Sc5CP2 (space group Pbam) by r2SCAN meta-GGA -> ε<sub>2</sub>^inter(3 eV) 12, ε<sub>2</sub>^inter(5 eV) 8.4
C13H10Cl2N2PtS (space group P-1) by r²SCAN+rVV10 -> energy above the convex hull 338 meV per atom, cohesion energy 5.01 eV per atom, mass density 2.50 g/cm³, formation energy per atom including spin-orbit coupling -0.011 eV per atom
Co<sub>2</sub>ZrSn (space group #194) by r2SCAN meta-GGA -> cobalt 3d density of states at the Fermi energy per eV per cobalt atom 0.52, zirconium 4d density of states at the Fermi energy per eV per zirconium atom 0.50, tin 5s density of states at the Fermi energy per eV per tin atom 0.007, tin 5p density of states at the Fermi energy per eV per tin atom 0.25
K2NaH2F (space group Cmcm) by r²SCAN+D4 -> conduction-band effective mass 0.94 mₑ
Ta<sub>2</sub>Pd (space group #140) by HSE06 hybrid DFT -> computed band gap E<sub>g</sub> 0.00 eV
orthorhombic SrZrO<sub>3</sub> (010)/monoclinic Ga<sub>2</sub>O<sub>3</sub> (100) by r²SCAN+rVV10 -> work per unit area to separate the interface into two free surfaces 1.96 J/m2, shortest interatomic distance across the interface 1.99 Å, interface dipole -1.45 eV
MnO(OH) (space group #62) by HSE06 hybrid DFT -> computed min. direct gap 3.25 eV
tetragonal SrHCl (001)/tetragonal CaHI (001) by r²SCAN+rVV10 with HSE06 band edges -> valence-band edge of SrHCl above that of CaHI -0.281 eV, conduction-band edge of SrHCl above that of CaHI 0.847 eV